First-principles data

Compound	Space group	Case	Theory	Remark	Result
Ag4 Cd1 F16 K2	P422, #89	-	G0W0 from r²SCAN	-	min. Eg^dir (G0W0, r2SCAN start) 5.51 eV; difference between the direct and fundamental band gaps (G0W0 from r2SCAN) 0.02 eV
Ga2 Pd1 Y2	C2/m, #12	-	r²SCAN	-	volume 21.4 Å^3/atom
Cr1 Ir1 Te1	Cmcm, #63	-	DFT-LDA	-	E_form -0.17 eV atom⁻¹
amorphous In62Mg16Zn14Sn8 oxide	-	-	r²SCAN with HSE06's shift	a learned potential made the glass	refractive index at a wavelength of 633 nm 2.074
Ca2 La1 Nb1 O6	Pc, #7	lithium atom occupying a calcium lattice site (Li_Ca), Wyckoff position 2a (0.23, 0.25, 0.75)	HSE	-	(+2/+3) thermodynamic transition level above the valence band edge 0.72 eV; (+2/+3) thermodynamic transition level below the conduction band edge 4.38 eV; (+1/+2) thermodynamic transition level above the valence band edge 1.01 eV; (+1/+2) thermodynamic transition level below the conduction band edge 4.09 eV; (-1/+1) thermodynamic transition level above the valence band edge 1.20 eV; (-1/+1) thermodynamic transition level below the conduction band edge 3.90 eV
Sr2Cu3O5	Cmmm	-	r²SCAN	-	mean-field ordering temperature 437 K; TCW -302 K; magnon band width 494 meV; maximum spin-wave velocity 200 km/s
Bi1 Cd1 I6 Rb1	P312, #149	at 6 gigapascals	r²SCAN	-	frequency of the lowest Γ-point optical mode (negative values denote imaginary frequencies) -36.68 cm^-1; direction-averaged optical dielectric constant 5.156; long-wavelength index of refraction (isotropic average) 2.271; optical birefringence (extraordinary minus ordinary) -0.090
C2 Cs2 Mn1 O6	R3̄m, #166	-	r²SCAN+U	-	energy above the convex hull 37 meV per atom; calculated density 4.21 g/cm³